Simulation summary

| compound | symmetry | functional | remark | result |
|---|---|---|---|---|
| ZnCo2Se4 | C2/m | DFT-HSE06 | - | calculated smallest direct gap 0.50 eV |
| Na6MnI2Br6 | Fm-3m | DFT-HSE06 | - | calculated smallest direct gap 4.78 eV; calculated electronic band gap Eg with SOC included 4.76 eV |
| Nd2Fe2O3Se2 | I4/mmm | DFT-HSE06 | 4f levels left out | calculated smallest direct gap 3.00 eV |
| C4H16Cd2O15S | C2/c | DFT-HSE06 | - | calculated smallest direct gap 6.49 eV; calculated electronic band gap Eg with SOC included 6.45 eV |
| Sn2TeSe6 | C2/m | DFT-HSE06 | - | calculated smallest direct gap 1.37 eV; calculated electronic band gap Eg with SOC included 0.59 eV; calculated minimum direct band gap with spin-orbit coupling 1.29 eV |
| Ca5GaBr5 | C2/m | DFT-HSE06 | - | calculated smallest direct gap 1.15 eV; calculated electronic band gap Eg with SOC included 1.09 eV |
| NbS2Cl2 | C2/m | DFT-PBEsol | - | calculated smallest direct gap 1.43 eV |
| Fe2Ge3 | P-4c2 | LAK | - | calculated smallest direct gap 0.34 eV |
| V2SiO4 | Pmma | DFT-HSE06 | - | calculated smallest direct gap 2.43 eV |
| Ag3AmF7 | Cm | DFT-HSE06 | - | calculated smallest direct gap 1.65 eV |
| Al2SeS2 | Cc | DFT-HSE06 | - | calculated smallest direct gap 3.21 eV; calculated electronic band gap Eg with SOC included 3.16 eV |
| Nd2ScRhO6 | P2_1/c | DFT-r2SCAN | 4f levels left out | calculated smallest direct gap 2.17 eV |
| V2OF7 | Pc | DFT-HSE06 | - | calculated smallest direct gap 3.11 eV |
| Sm3AgSiS7 | P6_3 | DFT-HSE06 | 4f levels left out | calculated smallest direct gap 2.84 eV |
| B3N3H3F3 | R-3c | DFT-HSE06 | - | calculated smallest direct gap 7.03 eV; calculated electronic band gap Eg with SOC included 7.00 eV |
| Ba3CaGe2 | Ibam | DFT-HSE06 | - | calculated smallest direct gap 0.33 eV; calculated electronic band gap Eg with SOC included 0.32 eV; calculated minimum direct band gap with spin-orbit coupling 0.32 eV |